First-principles data

- tetragonal Y2Ir4CuGa3 in P-4m2, no. 115: r²SCAN elastic constant C11 189 GPa, elastic constant C12 122 GPa, elastic constant C13 155 GPa, elastic constant C33 206 GPa, elastic constant C44 31.5 GPa, elastic constant C66 55.9 GPa
- hexagonal scandium monosulfide (ScS) in P6_3/mmc, no. 194, (10-11) face: r²SCAN E_surf 0.95 J/m²